| formula | symmetry | theory | result | observed |
|---|---|---|---|---|
| monoclinic Cs₂TlSbBr₆ | P2₁/c, #14 | r2SCAN+rVV10 | electron mass (at 11° from a) 0.44 m_e; electron mass (at 11° from the normal to the ab plane) 0.48 m_e; electron mass (along b) 0.54 m_e | - |
| rhombohedral LuAl(BO₃)₂ | R3̄, #148 | r²SCAN | electron mass (in the ab plane) 1.4 m_e; electron mass (along c) 1.6 m_e | - |
| monoclinic PbIn₂NpCl₈ | P2/m, #10 | r2SCAN+rVV10 | electron mass (at 18° from [101]) 5.1 m_e; electron mass (at 4° from [10−1]) 14 m_e | - |
| KMnCrCl5 | C2/c | r2SCAN+U+rVV10 | electron mass (along c) 1.3 m_e; electron mass (along b) 18 m_e; electron mass (normal to the bc plane) 36 m_e | - |
| hexagonal YHAt₂ | P6₃/mmc, #194 | r2SCAN+rVV10 | electron mass (in the ab plane) 1.1 m_e; electron mass (along c) 0.40 m_e | - |
| rhombohedral Pb₃Bi₂Se₆ | R3̄m, #166 | r2SCAN+rVV10 | electron mass (in the ab plane) 0.17 m_e; electron mass (along c) 0.98 m_e | - |
| monoclinic C₈H₁₄O₆ | P2₁, #4 | r2SCAN+rVV10 | electron mass (along a) 16 m_e | - |
| Ga3Te3I | Pnma | r2SCAN+rVV10 | electron mass (along b) 0.14 m_e; electron mass (along a) 0.37 m_e; electron mass (along c) 1.1 m_e | - |
| tetragonal Ag₂NiVS₄ | P4̄2m, #111 | r²SCAN | electron mass (in the ab plane) 20 m_e; electron mass (along c) 2.8 m_e | - |
| wurtzite CdO | - | r²SCAN | electron mass (in the ab plane) 0.067 m_e; electron mass (along c) 0.11 m_e | CdO (Fm-3m): electron mass 0.14 m_e |
| monoclinic Cs₂AsTe₃ | P2₁/c, #14 | r2SCAN+rVV10 | electron mass (normal to the bc plane) 0.40 m_e; electron mass (along b) 0.84 m_e; electron mass (along c) 13 m_e | - |
| triclinic C₇H₈AuBrN₂ | P1̄, #2 | r2SCAN+rVV10 | electron mass (at 8° from b) 0.75 m_e; electron mass (at 9° from the normal to the bc plane) 1.5 m_e; electron mass (at 13° from c) 3.9 m_e | - |
| orthorhombic BaCe₂O₄ | Pnma, #62 | r2SCAN+U | electron mass (along b) 0.65 m_e; electron mass (along c) 0.82 m_e; electron mass (along a) 1.1 m_e | - |
| monoclinic AgFe₂Br₈ | C2/m, #12 | r2SCAN+U+rVV10 | electron mass (at 15° from a) 7.0 m_e; electron mass (along b) 8.3 m_e; electron mass (at 15° from the normal to the ab plane) 9.3 m_e | - |
| orthorhombic Th₂O(PO₄)₂ | Cmce, #64 | r²SCAN | electron mass (along a) 2.3 m_e; electron mass (along c) 4.3 m_e; electron mass (along b) 19 m_e | - |
| trigonal CdIrTeO₆ | P3̄1c, #163 | r²SCAN | electron mass (in the ab plane) 2.0 m_e; electron mass (along c) 6.8 m_e | - |
| C11H8Cl2N2O2 | P-1 | r2SCAN+rVV10 | electron mass (at 3° from a) 1.1 m_e; electron mass (at 3° from the normal to the ac plane) 9.2 m_e | - |
| monoclinic Mn₂NbO₃(PO₄) | Cm, #8 | r2SCAN+U | electron mass (at 11° from a) 4.4 m_e; electron mass (at 11° from the normal to the ab plane) 10 m_e; electron mass (along b) 17 m_e | - |
| orthorhombic K₂TlBr₃ | Immm, #71 | r2SCAN+rVV10 | electron mass (along b) 0.21 m_e; electron mass (along a) 1.8 m_e; electron mass (along c) 9.3 m_e | - |
| triclinic Sr₅Ti₂N₆ | P1̄, #2 | r²SCAN | electron mass (at 16° from [1−1−1]) 0.53 m_e; electron mass (at 3° from [1−11]) 0.66 m_e; electron mass (at 29° from the normal to the bc plane) 0.80 m_e | - |
| CdH2SBr2 | Cmc21 | r2SCAN+rVV10 | electron mass (along c) 0.34 m_e; electron mass (along b) 0.38 m_e; electron mass (along a) 0.43 m_e | - |
| tetragonal Ba₂ZrSe₄ | I4/mmm, #139 | r2SCAN+rVV10 | electron mass (in the ab plane) 0.17 m_e | - |
| trigonal Rb₃Mg₂SnCl₉ | P3̄m1, #164 | r2SCAN+rVV10 | electron mass (in the ab plane) 0.40 m_e; electron mass (along c) 0.69 m_e | - |
| rhombohedral CsK₂Cu₃P₂ | R3̄m, #166 | r2SCAN+rVV10 | electron mass (in the ab plane) 0.37 m_e; electron mass (along c) 0.45 m_e | - |